Simulation summary

Task: estimate the PBE result for NaMnSn2S6 (P312).
Answer: total spin moment 0.00 μB per formula unit

Task: estimate the r²SCAN+rVV10 result for BaCu$_2$BiSb (P4/nmm).
Answer: total spin moment 0.00 μB per formula unit

Q: What does rev-vdW-DF2 give for BiGa$_7$Se$_{20}$ (Cm)?
A: The total spin moment is 0.00 μB per formula unit.

Task: estimate the r2SCAN result for CsKMnCl$_4$Br$_2$ (I-4m2) (remark: another spin order may be lower).
Answer: total spin moment 3.00 μB per formula unit

Q: What does r²SCAN+rVV10 give for HgCr$_2$O$_4$ (I4$_1$/amd)?
A: The total spin moment is 0.00 μB per formula unit.

Q: What does r2SCAN give for BaPbAl$_4$O$_2$(BO$_3$)$_4$ (P-1)?
A: The total spin moment is 0.00 μB per formula unit.

Task: estimate the r²SCAN+rVV10 result for CuHg$_2$Be$_2$InTe$_6$ (C2).
Answer: total spin moment 0.00 μB per formula unit

Task: estimate the PBEsol+SOC result for YbLu$_3$Co$_8$ (P-4m2) (remark: 4f moments left out; another spin order may be lower).
Answer: total spin moment 7.83 μB per formula unit